Computed values

Crystal  Space group  Case  Theory  Remark  Result  lab value
ZnO  -  migration of the Ca_{Zn}–Vac_{Zn} pair, 2- charge state  RPA+ on r²SCAN's orbitals  this method missed its lab check  migration barrier (within the (0 0 1) plane) 1.27 eV  -
FeV5O12  P1  -  r²SCAN+U  -  formation energy -2.29 eV per atom  -
β-Ga2O3  -  Ta hopping between interstitial positions, 3+ charge state  DFT (r2SCAN)  In r2SCAN a form with the displaced host atom further from the guest, or the host further rearranged, lies up to 0.5 eV below the lowest compact form; this method missed its lab check  migration barrier (along [0 0 1]) 1.30 eV  -
ZrI3  Pmmn  -  r²SCAN0  -  calculated least direct gap 2.10 eV  -
Hf2PtAuAlN  P3m1, #156  -  DFT (r2SCAN)  -  volume 16.1 Å³ per atom  -
Sr3B2S6  C2/m, #12  -  DFT (r2SCAN)  -  energy above hull 85 meV/atom; cohesive energy 4.76 eV/atom; density 3.00 g/cm³  -
Cr3GaC2  P63/mmc, #194  Mo substituting for Cr (6-fold site), 1 in 24  DFT (r2SCAN)  -  density of states within about 0.4 eV of the Fermi level 0.501 states/eV per atom; spin polarisation near the Fermi level 48.44 %; net spin moment of the cell 42.23 μB; largest spin moment on one atom 2.162 μB  -
W2IrRh  Pmm2, #25  -  PET-OMat-S (machine-learned potential)  without LO-TO splitting  highest zone-center phonon 203 cm⁻¹  -
AlAsSiS  P3m1, #156  -  HSE06+D3(BJ)  -  calculated band gap 1.75 eV  -
melt-quenched amorphous Al-Zn-Na-Si-O (cation ratio Al:Zn:Na:Si = 57:19:14:10)  -  -  r²SCAN+rVV10  a learned potential made the glass  density 3.31 g/cm³  -
AlLa2Y  I-4m2  -  DFT (PBEsol)  without LO-TO splitting  highest zone-center phonon 183 cm⁻¹  -
Ti3NiAl2N  Fd-3m  -  DFT (r2SCAN)  -  resistivity rise at 300 K 0.43 % per K; resistivity at 77 K 5.4 μΩ cm; resistivity of 8nm wire along best of three axes at 300 K 130 μΩ cm; current weighted mean free path at 300 K 6.5 nm; Drude lifetime at 300 K 27 fs; electronic thermal conductivity by Wiedemann Franz at 300 K 10 W/(m K)  -
Y3HfP4  Cmmm  -  DFT (r2SCAN)  -  elastic constant (C11) 196 GPa; elastic constant (C12) 33.7 GPa; elastic constant (C13) 82.3 GPa; elastic constant (C22) 250 GPa; elastic constant (C23) 32.4 GPa; elastic constant (C33) 196 GPa  -
Cd2Sb3Br  C2/c, #15  -  r²SCAN+rVV10  -  field gradient Vzz (Cd) -13.0 ×10²¹ V/m²; field gradient's asymmetry (Cd) 0.35; field gradient Vzz (Br) -16.5 ×10²¹ V/m²; field gradient's asymmetry (Br) 0.12; quadrupole coupling size (Br) 123 MHz; highest NQR line (Br) 61.7 MHz  -
Cu3TiO4  P2/m, #10  -  r²SCAN+U  -  bulk modulus 144 GPa  -
Bi2(SO4)3  P21/c, #14  -  DFT (r2SCAN)  -  nearest neighbours (S–O) 1.47 Å; nearest neighbours (Bi–O) 2.27 Å  -
Y6Al2SiS14  P3, #143  -  DFT (r2SCAN)  -  distance to the next valence band 0.00 eV  -
CuAgGeS2Te  Cm, #8  +3% biaxial strain in the (010) plane  DFT (r2SCAN)  -  volume 23.8 Å³ per atom  -
Y3Ru2Zn4  C2/m, #12  -  DFT (r2SCAN)  -  bulk modulus 88 GPa  -
91SiO2–9TiO2 glass (mol%)  -  -  a learned potential  -  density 2.226 g/cm³; number density 64.996 atoms/nm³; mean coordination of the cations 4.019  -
Zn2(BO3)(OH)  P21, #4  -  r²SCAN+rVV10  -  density 3.86 g/cm³; energy above competing phases 26 meV/atom; cohesive energy 4.78 eV/atom  -
rock-salt PbSe  Fm-3m  -  hybrid DFT (HSE06)  -  calculated widest gap near the Fermi level 0.791 eV; calculated gap between filled and empty levels 0.791 eV  band gap 0.26 eV (halite, 298 K)
YScO2Se  P21/m  N on Se's site  r²SCAN with HSE06 band edges  further charges may be stable  zero phonon line (electron capture at charge 0) 2.34 eV; relaxation energy (electron capture at charge 0) 0.79 eV; mean phonon energy (electron capture at charge 0) 35 meV; lower bound on the Huang Rhys factor (electron capture at charge 0) 22.6; classical barrier to nonradiative capture (electron capture at charge 0) 0.75 eV; emission peak if radiative (electron capture at charge 0) 1.54 eV  -
L12 ScRh3  -  -  revPBE  -  magnetic moment 0.00 μB per atom  -